Calculated properties

When tetragonal Ir3ZnGa2 in P4/mmm, no. 123 is calculated with DFT-r2SCAN, the R at λ = 450 nm is 45 %, the R at λ = 550 nm is 46 %, the R at λ = 633 nm is 46 % and the R at λ = 650 nm is 47 %.
When tetragonal Ca4Pd3Zn in I4/mcm, no. 140 is calculated with DFT-r2SCAN, the R at λ = 450 nm is 46 %, the R at λ = 550 nm is 57 %, the R at λ = 633 nm is 63 % and the R at λ = 650 nm is 64 %.
We ran DFT-r2SCAN on tetragonal SrNb2As2 in I4/mmm, no. 139 and found that its R at λ = 450 nm is 45 %, its R at λ = 550 nm is 42 %, its R at λ = 633 nm is 43 % and its R at λ = 650 nm is 42 %.
We ran DFT-r2SCAN on cubic CaMgIr4 in F-43m, no. 216 and found that its R at λ = 450 nm is 74 %, its R at λ = 550 nm is 65 %, its R at λ = 633 nm is 71 % and its R at λ = 650 nm is 71 %.
We ran DFT-r2SCAN on trigonal LaSc2S3 in P-3m1, no. 164 and found that its R at λ = 450 nm is 13 %, its R at λ = 550 nm is 46 %, its R at λ = 633 nm is 76 % and its R at λ = 650 nm is 78 %.
When Ta2NbC3 in Immm is calculated with DFT-r2SCAN, the R at λ = 450 nm is 31 %, the R at λ = 550 nm is 52 %, the R at λ = 633 nm is 61 % and the R at λ = 650 nm is 64 %.
When MgCo4In in F-43m is calculated with DFT-r2SCAN, the R at λ = 450 nm is 55 %, the R at λ = 550 nm is 63 %, the R at λ = 633 nm is 70 % and the R at λ = 650 nm is 71 %.
We ran DFT-r2SCAN on trigonal MgCu2P2 in P-3m1, no. 164 and found that its R at λ = 450 nm is 17 %, its R at λ = 550 nm is 48 %, its R at λ = 633 nm is 60 % and its R at λ = 650 nm is 64 %.
We ran DFT-r2SCAN on Yb2ScSbO6 in P21/c and found that its R at λ = 450 nm is 11 %, its R at λ = 550 nm is 3 %, its R at λ = 633 nm is 21 % and its R at λ = 650 nm is 24 %.
We ran DFT-r2SCAN on cubic YCo4In in F-43m, no. 216 and found that its R at λ = 450 nm is 52 %, its R at λ = 550 nm is 58 %, its R at λ = 633 nm is 53 % and its R at λ = 650 nm is 52 %.
We ran DFT-r2SCAN on hexagonal CaRh3GaGe in P-6m2, no. 187 and found that its R at λ = 450 nm is 51 %, its R at λ = 550 nm is 67 %, its R at λ = 633 nm is 64 % and its R at λ = 650 nm is 64 %.
We ran r²SCAN+rVV10 on MgGaTe3 in P21/m and found that its R at λ = 450 nm is 26 %, its R at λ = 550 nm is 32 %, its R at λ = 633 nm is 41 % and its R at λ = 650 nm is 42 %.
We ran DFT-r2SCAN on tetragonal Ta4SiP in P4/mcc, no. 124 and found that its R at λ = 450 nm is 51 %, its R at λ = 550 nm is 52 %, its R at λ = 633 nm is 51 % and its R at λ = 650 nm is 50 %.
We ran r²SCAN+rVV10 on trigonal Rb6HgO2 in P-31m, no. 162 and found that its R at λ = 450 nm is 7 %, its R at λ = 550 nm is 18 %, its R at λ = 633 nm is 17 % and its R at λ = 650 nm is 18 %.
When orthorhombic Cu8As2P in Immm, no. 71 is calculated with DFT-r2SCAN, the R at λ = 450 nm is 43 %, the R at λ = 550 nm is 54 %, the R at λ = 633 nm is 57 % and the R at λ = 650 nm is 57 %.
We ran DFT-r2SCAN on tetragonal Ba2MgAg4In3 in P-4m2, no. 115 and found that its R at λ = 450 nm is 58 %, its R at λ = 550 nm is 66 %, its R at λ = 633 nm is 65 % and its R at λ = 650 nm is 65 %.